MgP4 [P21/c] was studied in r2SCAN, where its unit cell volume equals 197.4 Å³, its number of atoms in the cell equals 10 and its volume per atom equals 19.74 Å³.